With DFT-r2SCAN, we obtain for tetragonal GeHf2Ni9 (P4/mmm) a size of the Ge NMR quadrupolar coupling C_Q of 1.83 MHz and a maximum germanium nuclear quadrupole resonance (NQR) frequency of 0.304 MHz.
Calculations on rhombohedral AsMn2NaO6 (R3) with r²SCAN+U yield a size of the As NMR quadrupolar coupling C_Q of 3.56 MHz and a maximum arsenic nuclear quadrupole resonance (NQR) frequency of 1.78 MHz.
With DFT-r2SCAN, we obtain for Ba2NdBiO6 (C2/m) a size of the Bi NMR quadrupolar coupling C_Q of 14.2 MHz and a maximum bismuth nuclear quadrupole resonance (NQR) frequency of 2.29 MHz.
Calculations on tetragonal CrLaO4 (I4_1/amd) with r²SCAN+U yield a size of the Cr NMR quadrupolar coupling C_Q of 20.3 MHz, a maximum chromium nuclear quadrupole resonance (NQR) frequency of 10.2 MHz, a principal component of the electric field gradient at the oxygen site of -5.00 ×10²¹ V/m², an electric field gradient asymmetry η at the oxygen nucleus of 0.70, a size of the O NMR quadrupolar coupling C_Q of 3.10 MHz and a maximum oxygen nuclear quadrupole resonance (NQR) frequency of 0.861 MHz.
With DFT-r2SCAN, we obtain for orthorhombic B4TiV2 (Immm) a size of the V NMR quadrupolar coupling C_Q of 2.48 MHz and a maximum vanadium nuclear quadrupole resonance (NQR) frequency of 0.481 MHz.
With DFT-r2SCAN, we obtain for tetragonal Cu4GaZn3 (P4/mmm) a size of the Ga NMR quadrupolar coupling C_Q of 0.486 MHz and a maximum gallium nuclear quadrupole resonance (NQR) frequency of 0.243 MHz.
Calculations on hexagonal Cu3Sc2Si (P6_3/mmc) with DFT-r2SCAN yield a size of the Cu NMR quadrupolar coupling C_Q of 14.4 MHz, a maximum copper nuclear quadrupole resonance (NQR) frequency of 7.25 MHz, a principal component of the electric field gradient at the silicon site of 1.03 ×10²¹ V/m² and an electric field gradient asymmetry η at the silicon nucleus of 0.00.
Calculations on hexagonal AuCa3In3Sn2 (P-62m) with DFT-r2SCAN yield a size of the In NMR quadrupolar coupling C_Q of 125 MHz, a maximum indium nuclear quadrupole resonance (NQR) frequency of 20.9 MHz, a principal component of the electric field gradient at the tin site of -22.8 ×10²¹ V/m² and an electric field gradient asymmetry η at the tin nucleus of 0.00.
Calculations on monoclinic I6Mn2Ni (C2/m) with r²SCAN+U+rVV10 yield a size of the Mn NMR quadrupolar coupling C_Q of 2.02 MHz and a maximum manganese nuclear quadrupole resonance (NQR) frequency of 0.604 MHz.
Calculations on CsNiPS4 (I4/mcm) with r²SCAN+rVV10 yield a size of the Ni NMR quadrupolar coupling C_Q of 75.9 MHz, a maximum nickel nuclear quadrupole resonance (NQR) frequency of 37.9 MHz, a principal component of the electric field gradient at the phosphorus site of -0.88 ×10²¹ V/m², an electric field gradient asymmetry η at the phosphorus nucleus of 0.00, a principal component of the electric field gradient at the sulfur site of 15.7 ×10²¹ V/m² and an electric field gradient asymmetry η at the sulfur nucleus of 0.72.
With r²SCAN+rVV10, we obtain for trigonal BaBiHMg (P3m1) a size of the Mg NMR quadrupolar coupling C_Q of 0.868 MHz, a maximum magnesium nuclear quadrupole resonance (NQR) frequency of 0.260 MHz, a principal component of the electric field gradient at the bismuth site of -11.2 ×10²¹ V/m², an electric field gradient asymmetry η at the bismuth nucleus of 0.00, a size of the Bi NMR quadrupolar coupling C_Q of 115 MHz and a maximum bismuth nuclear quadrupole resonance (NQR) frequency of 19.1 MHz.
With DFT-r2SCAN, we obtain for orthorhombic BaNiZn4 (Immm) a size of the Ni NMR quadrupolar coupling C_Q of 20.4 MHz and a maximum nickel nuclear quadrupole resonance (NQR) frequency of 11.2 MHz.